r²SCAN run on Tb2CuGe6 [Amm2] finished: formation enthalpy = -0.46 eV atom⁻¹
HISS run on Ir2NiCu2Al5 [Amm2], (010) surface plane, thickness t = 4.2 Å (remark: doubtful: it includes the strain energy of another functional's geometry) finished: specific surface energy = 1.73 J/m^2
r²SCAN run on Ca3Cu2Al2 [Pbcm] finished: electric field gradient Vzz at Cu = 5.61 ×10²¹ V/m², quadrupole asymmetry parameter for copper = 0.15, magnitude of CQ(Cu) = 29.8 MHz, position of the highest-frequency peak in the copper NQR spectrum = 15.0 MHz
HSE06+SOC run on Ca3P4 [Fdd2] finished: intrinsic Seebeck coefficient along the b axis at 900 K = -678 μV/K, c-axis Seebeck coefficient αc (undoped, T = 900 K) = -384 μV/K
r²SCAN run on ordered Zr2Sn0.5Si0.5 [P4/mcc] finished: NN Si–Si separation = 2.77 Å, NN Sn–Sn separation = 2.77 Å, shortest Zr–Si bond length = 2.82 Å
r²SCAN run on LuPdIn [P-62m] finished: shortest Pd–In bond length = 2.74 Å, shortest Lu–Pd bond length = 2.96 Å
r²SCAN run on Sr2CuAuAl4 [Amm2] finished: worst-axis ρ0λ = 20.8 ×10⁻¹⁶ Ω m²
PBEsol+DMFT run on Cr3Ga [Pm-3n] finished: long-time d-shell moment in the paramagnet (maximum over sites) = 0.194 μ_B, highest instantaneous on-site magnetic moment of the d electrons = 1.987 μ_B, m*/m_band = 1.294
r²SCAN with HSE06 band edges run on Sr2TiO(PO4)2 [Cc], lithium-for-strontium substitution, at (0, 0.38, 0.5) on Wyckoff site 4a, growth optimized to form this defect (remark: further charges may be stable) finished: formation energy for EF in the middle of the band gap = 1.14 eV
r²SCAN+rVV10 run on BaO(110) covered by Sn(100) (remark: this method failed a lab check: a work of adhesion's change between two substrates) finished: W_sep = 1.17 J/m^2, work of adhesion (capped at twice the metal surface energy) = 1.17 J/m^2, contact angle θ = 12 deg
r²SCAN+rVV10 run on Rb2ZrTiS5 [Cmc2_1] finished: a-axis hole effective mass = 4.3 m0, hole eff. mass (b direction) = 11 m0, c-axis hole mass mh,c = 16 m0
HSE run on cubic In2O3, zinc-for-indium substitution (remark: shallow levels aren't counted) finished: minimum stable charge = -1 e
r²SCAN run on Pt3Ga2Sb [Cmcm], 121Sb Mössbauer spectrum finished: Sb Mössbauer isomer shift with respect to InSb = 0.42 mm/s, Sb quadrupole coupling constant = 1.41 mm/s, electric field gradient Vzz at Sb = -3.22 ×10²¹ V/m², quadrupole asymmetry parameter for antimony = 0.95
r²SCAN+rVV10 shifted to the HSE06 gap run on Ba3V2S7 [P63] finished: theoretical absorption onset relative to the band gap = 0.02 eV, photon energy at which the direct absorption coefficient reaches 10 μm⁻¹ = 1.73 eV, ideal solar conversion efficiency of a 0.5 micron thick PV cell without phonon-assisted absorption = 26.9 %
vdW-DF run on TiRuNiZn [Pmmm], same cell size and shape as ScRuNiZn finished: theoretical VBM–CBM gap = 0.00 eV
r²SCAN+rVV10 run on Rb3La3PuS8 [R-3m] finished: energy above the hull (EAH) = 31 meV/atom, cohesion energy = 4.99 eV atom⁻¹, density = 4.10 g/cm^3, spin-orbit-corrected formation energy per atom = -2.099 eV atom⁻¹
r²SCAN run on CO2 [I-42d] finished: bulk elastic modulus = 160 GPa; vs experiment: bulk modulus 114 GPa (V (partially collapsed β-cristobalite), EOS fit to data up to 120 GPa, XRD equation of state)
r²SCAN+rVV10 run on C13H17NO4S [P2_1] finished: electric field gradient Vzz at N = -10.8 ×10²¹ V/m², quadrupole asymmetry parameter for nitrogen = 0.33, magnitude of CQ(N) = 5.32 MHz, position of the highest-frequency peak in the nitrogen NQR spectrum = 4.43 MHz, electric field gradient Vzz at S = 6.24 ×10²¹ V/m², quadrupole asymmetry parameter for sulfur = 0.68
r²SCAN run on MgSnTeO6 [P-31c] finished: energy above the hull (EAH) = 57 meV/atom, cohesion energy = 4.47 eV atom⁻¹, density = 6.13 g/cm^3, spin-orbit-corrected formation energy per atom = -1.759 eV atom⁻¹
HSE run on Ca4Au5In [P4/mmm] finished: N(E) within ~0.2 eV of EF = 0.479 states/eV per atom
r²SCAN run on Pd4Zn2GaSn [P4/mmm] finished: Pd 4d electron count per atom (filled states) = 9.4, occupied Pd 4d band centre relative to EF = -3.52 eV, Zn 3d electron count per atom (filled states) = 10, occupied Zn 3d band centre relative to EF = -7.76 eV, Ga 4s electron count per atom (filled states) = 1.2, occupied Ga 4s band centre relative to EF = -7.50 eV
r²SCAN+rVV10 run on C12H19CuN5O2S [P-1] finished: magnetic moment = 0.00 Bohr magnetons per atom
r²SCAN+rVV10 run on Tl2Cr2TeSe6 [C2/m] finished: energy above the hull (EAH) = 14 meV/atom, cohesion energy = 3.33 eV atom⁻¹, density = 6.46 g/cm^3, spin-orbit-corrected formation energy per atom = -0.496 eV atom⁻¹
r²SCAN run on ZrNi6In [P4/mmm] finished: magnetic moment = 0.06 Bohr magnetons per atom
r²SCAN run on YP3O9 [Cc] finished: dE_g/dP = 47.4 meV/GPa, theoretical volume deformation potential of the band gap aV = -1.59 eV, theoretical logarithmic volume derivative of the minimum direct bandgap = -2.26 eV, bulk modulus −V(∂P/∂V) = 33.6 GPa
HSE run on Ca0.369Sr0.631O [Fm-3m], random alloy finished: theoretical VBM–CBM gap = 4.93 eV
HSE run on amorphous HfSiO4, Y on Hf's site (remark: this method missed its lab check; a learned potential made the glass; only 3 of 6 sites gave a value) finished: standard deviation over sites of the vertical charge transition level above the VBM, charge 0 to -1 = 0.33 eV, standard deviation over sites of the vertical charge transition level above the VBM, charge -1 to 0 = 0.05 eV
r²SCAN+rVV10 run on amorphous Si19.4Al12.7La5.2O56.4N6.3 (remark: a learned potential made the glass) finished: mean Born effective charge of aluminum = 2.74 e, mean Born effective charge of lanthanum = 3.88 e, mean Born effective charge of nitrogen = -2.15 e, mean Born effective charge of oxygen = -1.83 e, mean Born effective charge of silicon = 3.19 e
r²SCAN run on Ba2Ru3O9 [I23] finished: magnetic moment = 0.00 Bohr magnetons per atom
GGA-PBEsol run on BaLaCa2Pt [P4/mmm] (remark: without LO-TO splitting) finished: highest Γ-point phonon frequency = 200 1/cm
r²SCAN+rVV10 run on C8H6EuNO8 [P-1] finished: elastic stiffness constant C24 = 9.4 GPa, elastic stiffness constant C25 = 2.9 GPa, elastic stiffness constant C26 = 5.4 GPa, elastic stiffness constant C34 = 28.1 GPa, elastic stiffness constant C35 = 7.9 GPa, elastic stiffness constant C36 = 1.6 GPa
DFT-LDA run on TiPtS3Se [P3m1] finished: average volume per atom = 18.3 Å3/atom